DFT results

Crystal & Symmetry & Case & Functional & Remark & Result \\
\hline
La₅Pd₅Ag₂ & C2/m & - & r2SCAN & - & R(450 nm) 41 %; R(550 nm) 46 %; R(633 nm) 50 %; R(650 nm) 51 % \\
YCuSnSe₂S & Cmcm & - & r2SCAN & - & electron effective mass mn* (density of states) 2.1 m_e; conduction band effective density of states Nc at 300 K 7.6e+19 per cm³; energy separation between the two lowest conduction bands 0.06 eV; mh* 1.2 m_e; hole DOS effective mass 1.0 m_e; NV (300 K) 2.7e+19 per cm³ \\
Cs₂AgNbTe₄ & Fddd & - & r2SCAN+rVV10 & - & mean atomic volume 40.1 Å3/atom \\
ordered In₀.₇₅Al₀.₂₅Sb & P-43m & indium vacancy defect (Vac_{In}), at the defect's most favorable μ limit & r2SCAN+rVV10 with HSE06 band edges & further charges may be stable & formation energy (EF = Eg/2) 2.41 eV \\
C₄H₄N₄Cl₂ & P2₁/c & - & r2SCAN+rVV10 & - & E_hull 189 meV/atom; crystal binding energy relative to isolated atoms 4.58 eV/atom; ρ_calc 1.87 g/cm3 \\
Ba5SrS6 & C2/m & - & r2SCAN+rVV10 & - & electron effective mass mn* (density of states) 1.1 m_e; conduction band effective density of states Nc at 300 K 2.8e+19 per cm³; energy separation between the two lowest conduction bands 0.56 eV; mh* 0.90 m_e; hole DOS effective mass 2.7 m_e; NV (300 K) 1.1e+20 per cm³ \\
Nb₃Al₂C & P4₁32 & (310) surface & r2SCAN+rVV10 & - & surface energy γ 2.82 J/m2 \\
GaAs₀.₄₃₇₅Sb₀.₅₆₂₅/In₀.₈₇₅Ga₀.₁₂₅As interface on a (001) InP substrate & - & - & HSE06 + SOC & - & ΔEc (second layer relative to the first layer) -0.652 eV; ΔEv (first layer relative to the second layer) 0.329 eV; calculated energy gap of the first layer 0.693 eV; calculated energy gap of the second layer 0.369 eV \\